With r2SCAN, we obtain for Ir₃NiY₂ (R3̄m, no. 166) a ⟨ε_2^inter⟩ (800–2500 nm) of 55.
Calculations on Cr₂ScNa₃O₆ (C2/m, no. 12) with r²SCAN+U yield a first-neighbor distance r(Cr–O) of 2.03 angstrom, a first-neighbor distance r(Sc–O) of 2.10 angstrom and a first-neighbor distance r(Na–O) of 2.32 angstrom.
With r2SCAN, we obtain for Al₁₀Ir₂Sr (Cmcm, no. 63) a 4d-projected local density of states at the Fermi level per eV per strontium atom of 0.16, a 5d-projected local density of states at the Fermi level per eV per iridium atom of 0.15 and a 3p-projected local density of states at the Fermi level per eV per aluminum atom of 0.098.
Calculations on ZrHf₂Se (Cmcm, no. 63) with r2SCAN yield a 5d-projected local density of states at the Fermi level per eV per hafnium atom of 0.55, a 4d-projected local density of states at the Fermi level per eV per zirconium atom of 0.61 and a 4p-projected local density of states at the Fermi level per eV per selenium atom of 0.032.
Calculations on TaRhBa₂O₆ (P6₃/mmc, no. 194) (evaluated at temperature T = 300 K) with r2SCAN yield a lattice component of thermal conductivity (κ_l) of 4.8 W/m·K, an isotopically pure κ_ph of 4.9 W/m·K, a lattice thermal conductivity including grain-boundary scattering (100 nm grains) of 3.4 W/m·K, a lattice thermal diffusivity of 2.0 mm²/s, an isochoric heat capacity Cv of 2.41 MJ/(m³ K) and a heat-capacity-weighted mean anharmonic linewidth relative to frequency (%) of 1.3.
With r²SCAN+rVV10, we obtain for NbZrTe₄ (C2/m, no. 12) a volume of 29 A^3/atom.
Calculations on P63/mmc Mg(0001) on Pn-3m SiC2N4(111) with r²SCAN+rVV10 yield a shortest film–substrate distance of 2.14 angstrom.
With r2SCAN, we obtain for hole self-trapping in ZnMg₂P₂ (P3m1, no. 156) (remark: no self-trapped carrier was found) an E_trap of 0.00 eV.
Calculations on Pb₃SnIr₂ (Pn3̄m, no. 224) with PET-MAD-S 1.6 (machine-learned potential) yield a volume of 24 A^3/atom.
With PBEsol, we obtain for Sr2FeO2F2 (I4/mmm) (-2.4% uniaxial strain along [110]) a volume of 14 A^3/atom.
With r2SCAN, we obtain for Y3RhIn3Ge2 (P-62m) an electric field gradient V_zz at Y of 2.45 ×10²¹ V/m², a quadrupole asymmetry parameter for yttrium of 0.50, an electric field gradient V_zz at Rh of 3.83 ×10²¹ V/m², a quadrupole asymmetry parameter for rhodium of 0.00, an electric field gradient V_zz at In of -15.7 ×10²¹ V/m² and a quadrupole asymmetry parameter for indium of 0.27.
Calculations on Rh₄MnSc₃ (R3̄m, no. 166) with r2SCAN yield a C_abs/V of a small sphere in water (400–700 nm) of 19 μm²/μm³ and a C_abs/V of a small sphere in water (700–1350 nm) of 4.7 μm²/μm³.